Simulation summary

Within r2SCAN, hexagonal KSrBO3 in P63/mmc is found to have a convex hull distance ΔE_hull of 17 meV per atom, an atomization energy per atom of 5.61 eV per atom and a crystal density of 3.36 g/cm3.
Within HSEsol, Mg16Hf7TcO32 in C2/m (remark: the magnetic order is undecided) is found to have a maximum atomic magnetic moment μ_max of 1.77 Bohr magnetons and a net magnetization of 0.05 T.
Within MACE-MPA-0 (machine-learned potential), cubic CaLaSn4 in F-43m is found to have an aggregate compressional wave velocity V_P of 2.928 km s⁻¹, a shear sound speed (polycrystalline) of 0.963 km s⁻¹ and a Debye temperature from elastic constants of 105.8 K.
Within r²SCAN+rVV10, the (001) surface plane of orthorhombic SrPdSb2 in Cmcm (terminated by SrPdSb2 over SrPdSb2) is found to have an outward displacement of the outermost Sr atoms relative to the slab centre of -0.25 Å and an outward displacement of the outermost Pd atoms relative to the slab centre of -0.35 Å.
Within r2SCAN, tetragonal V2Pd3 in I4/mmm is found to have a G of 69.2 GPa, a Young's modulus of 181 GPa, a Poisson ratio (ν) of 0.31, a crystal density of 9.62 g/cm3, a K of 156 GPa and a universal anisotropy index A^U of 1.6.
A Re atom occupying a W lattice site in hexagonal ordered W0.5Mo0.5SeS in P-6m2 was studied in r²SCAN+rVV10 with HSE06 band edges, where its donor level (+1/0) above E_v equals 0.81 eV and its donor level (+1/0) below E_c equals 0.44 eV.
Within r2SCAN, rhombohedral Hg7S4Te3 in R3m is found to have a lowest Γ-point phonon frequency excluding acoustic modes (imaginary reported as negative) of 12.68 cm^-1.
Within HSE06, a P atom occupying a Si lattice site in tetragonal Ba13Sn8Si6As22 in I-42m (site 4d at 0 0.5 0.25) (remark: further charges may be stable) is found to have a transition level (+1/-1) above E_v of 1.10 eV and a transition level (+1/-1) below E_c of 0.08 eV.
Within HSE06, monoclinic Ba2Ag2HfSe5 in C2/m is found to have a calculated band gap of 0.90 eV.
Within PET-OMat-S (machine-learned potential), Cs2NiF5 in P4/mmm is found to have an atomic volume of 21.8 Å^3/atom.
tetragonal TlPd5As in P4/mmm (on the lattice of CdPd5As) was studied in r2SCAN, where its lowest Γ-point phonon frequency excluding acoustic modes (imaginary reported as negative) equals 82.42 cm^-1.
hexagonal Ni3In in P63/mmc (double counting: fixed, bands: r2scan, kelvin: 600) was studied in r²SCAN+DMFT at 600 K with a fixed double counting, where its spectral weight on magnetic ions normalised to the total at the poorer edge of the DMFT energy gap, assigned 0 if there is no gap or a broad band sets it equals 0.00 %.